{"formula": "LuScO3", "sg": "P63cm", "xc": "r2SCAN", "shear modulus [GPa]": 76.9, "elastic modulus (E) [GPa]": 200, "Poisson's ratio (μ)": 0.30, "ρ [g cm⁻³]": 6.89, "K [GPa]": 168, "universal anisotropy index A^U": 0.13}
{"formula": "Ti₂VFe", "sg": "P4/mmm", "xc": "r2SCAN", "shear modulus [GPa]": 74.4, "elastic modulus (E) [GPa]": 191, "Poisson's ratio (μ)": 0.28, "ρ [g cm⁻³]": 5.87, "K [GPa]": 146, "universal anisotropy index A^U": 0.12}
{"formula": "Ga₂SnBi₂", "sg": "I4/mmm", "xc": "r²SCAN+rVV10", "shear modulus [GPa]": 12, "elastic modulus (E) [GPa]": 34}
{"formula": "Ba₃InAsP₂", "sg": "Cmce", "xc": "r2SCAN", "shear modulus [GPa]": 18, "elastic modulus (E) [GPa]": 46}
{"formula": "MgVSn₄", "sg": "I4/mcm", "xc": "r2SCAN", "shear modulus [GPa]": 33.9, "elastic modulus (E) [GPa]": 86.1, "Poisson's ratio (μ)": 0.27, "ρ [g cm⁻³]": 6.60, "K [GPa]": 62.8, "universal anisotropy index A^U": 0.01}
{"formula": "Sc₃SbO", "sg": "Pm3̄m", "xc": "r²SCAN+rVV10", "shear modulus [GPa]": 12, "elastic modulus (E) [GPa]": 35}
{"formula": "SrCa4O5", "sg": "C2/m", "xc": "r2SCAN", "shear modulus [GPa]": 75, "elastic modulus (E) [GPa]": 184}
{"formula": "Sc₂P₃N₇", "sg": "P4̄2₁m", "xc": "r2SCAN", "shear modulus [GPa]": 118, "elastic modulus (E) [GPa]": 295, "Poisson's ratio (μ)": 0.25, "ρ [g cm⁻³]": 3.74, "K [GPa]": 194, "universal anisotropy index A^U": 0.70}
{"formula": "Cr3BO6", "sg": "Pnma", "xc": "r²SCAN+U", "shear modulus [GPa]": 123, "elastic modulus (E) [GPa]": 311, "Poisson's ratio (μ)": 0.26, "ρ [g cm⁻³]": 4.74, "K [GPa]": 219, "universal anisotropy index A^U": 0.11}
{"formula": "TaNbO4", "sg": "Pc", "xc": "r2SCAN", "shear modulus [GPa]": 91, "elastic modulus (E) [GPa]": 242}
{"formula": "CaLa₂HfO₆", "sg": "P2₁/c", "xc": "r2SCAN", "shear modulus [GPa]": 67.5, "elastic modulus (E) [GPa]": 175, "Poisson's ratio (μ)": 0.29, "ρ [g cm⁻³]": 6.79, "K [GPa]": 141, "universal anisotropy index A^U": 0.14}
{"formula": "Sc₂NiAu", "sg": "P4/mmm", "xc": "r2SCAN", "shear modulus [GPa]": 39.4, "elastic modulus (E) [GPa]": 106, "Poisson's ratio (μ)": 0.35, "ρ [g cm⁻³]": 8.20, "K [GPa]": 116, "universal anisotropy index A^U": 0.15}
{"formula": "LaLuTi₂O₇", "sg": "P2₁", "xc": "r²SCAN+U", "shear modulus [GPa]": 74, "elastic modulus (E) [GPa]": 192}
{"formula": "La2CoP", "sg": "Amm2", "xc": "r2SCAN", "shear modulus [GPa]": 30.1, "elastic modulus (E) [GPa]": 76.6, "Poisson's ratio (μ)": 0.27, "ρ [g cm⁻³]": 6.31, "K [GPa]": 54.4, "universal anisotropy index A^U": 0.38}
{"formula": "TiSnF₆", "sg": "Fm3̄m", "xc": "r2SCAN", "shear modulus [GPa]": 14.9, "elastic modulus (E) [GPa]": 41.0, "Poisson's ratio (μ)": 0.38, "ρ [g cm⁻³]": 3.01, "K [GPa]": 55.9, "universal anisotropy index A^U": 15}
{"formula": "Ti₆Sn₂S", "sg": "P6̄2m", "xc": "r2SCAN", "shear modulus [GPa]": 59.0, "elastic modulus (E) [GPa]": 153, "Poisson's ratio (μ)": 0.30, "ρ [g cm⁻³]": 5.98, "K [GPa]": 128, "universal anisotropy index A^U": 0.55}
{"formula": "MgSnSe₂", "sg": "R3̄m", "xc": "r2SCAN", "shear modulus [GPa]": 31.5, "elastic modulus (E) [GPa]": 80.2, "Poisson's ratio (μ)": 0.27, "ρ [g cm⁻³]": 5.16, "K [GPa]": 59.2, "universal anisotropy index A^U": 0.33}
{"formula": "GdTiO₃Cl", "sg": "C2/m", "xc": "r2SCAN", "shear modulus [GPa]": 42.6, "elastic modulus (E) [GPa]": 112, "Poisson's ratio (μ)": 0.31, "ρ [g cm⁻³]": 5.23, "K [GPa]": 94.8, "universal anisotropy index A^U": 0.50}
{"formula": "KLi₂SbTe₄", "sg": "I4̄2m", "xc": "r²SCAN+rVV10", "shear modulus [GPa]": 9, "elastic modulus (E) [GPa]": 24}
{"formula": "Y₄CoAl", "sg": "F4̄3m", "xc": "r2SCAN", "shear modulus [GPa]": 27.3, "elastic modulus (E) [GPa]": 70.8, "Poisson's ratio (μ)": 0.30, "ρ [g cm⁻³]": 4.91, "K [GPa]": 57.9, "universal anisotropy index A^U": 0.01}
{"formula": "CdZnSeS", "sg": "P3m1", "xc": "r2SCAN", "shear modulus [GPa]": 21.5, "elastic modulus (E) [GPa]": 57.6, "Poisson's ratio (μ)": 0.34, "ρ [g cm⁻³]": 5.00, "K [GPa]": 59.3, "universal anisotropy index A^U": 0.31}
{"formula": "CrVSe4", "sg": "P-6m2", "xc": "r²SCAN+rVV10", "shear modulus [GPa]": 23.7, "elastic modulus (E) [GPa]": 59.4, "Poisson's ratio (μ)": 0.26, "ρ [g cm⁻³]": 5.67, "K [GPa]": 32.8, "universal anisotropy index A^U": 3.7}
{"formula": "V₂Co₉Ga", "sg": "P4/mmm", "xc": "r2SCAN", "shear modulus [GPa]": 85.0, "elastic modulus (E) [GPa]": 224, "Poisson's ratio (μ)": 0.32, "ρ [g cm⁻³]": 8.80, "K [GPa]": 205, "universal anisotropy index A^U": 4.0}
{"formula": "CaPdIn", "sg": "Pnma", "xc": "r2SCAN", "shear modulus [GPa]": 24.4, "elastic modulus (E) [GPa]": 65.3, "Poisson's ratio (μ)": 0.34, "ρ [g cm⁻³]": 6.39, "K [GPa]": 67.3, "universal anisotropy index A^U": 0.73}